1. ZnMn (space group Pm3̄m): PET-OMat-S (machine-learned potential) unit cell volume (2 atoms) 27.22 Å³, volume per atom 13.61 Å³
2. In₂AsAl₂P₅ (space group I4̄m2): PET-OMat-S (machine-learned potential) unit cell volume 466.4 Å³, number of formula units Z 2, volume per atom 23.32 Å³
3. LiPO2 (space group P3m1): PBE+D3(BJ) unit cell volume 47.43 Å³, number of atoms in the cell 4, volume per atom 11.86 Å³
4. Ag₃YBr₆ (space group Fm3̄m): MACE-MPA-0 (machine-learned potential) unit cell volume 1355 Å³, number of atoms in the cell 40
5. Pb2Si3Ge5 (space group Imm2): r²SCAN unit cell volume (20 atoms) 498.5 Å³
6. LuWN₃ (space group C2/c): r²SCAN+rVV10 unit cell volume (40 atoms) 554.8 Å³
7. PbSiO3 (space group R-3): r²SCAN+rVV10 unit cell volume (hexagonal axes) 423.0 Å³, number of atoms in the cell 30, volume per atom 14.10 Å³
8. Ca₃AlO₄F (space group I4/mcm): GGA-PBEsol unit cell volume 430.1 Å³, number of atoms in the cell 36
9. GeH2ClI (space group Pna21): HSE06+D3 unit cell volume 1052 Å³, number of formula units Z 8
10. InAlAs2 (space group P3m1): LDA unit cell volume 98.62 Å³, number of formula units Z 1, volume per atom 24.66 Å³
11. SnGe₅SiC (space group Pm): GGA-PBEsol unit cell volume (Z = 1) 164.1 Å³
12. W₃Ru (space group Fm3̄m): PET-OMAD-S (machine-learned potential) unit cell volume (Z = 4) 243.6 Å³, volume per atom 15.23 Å³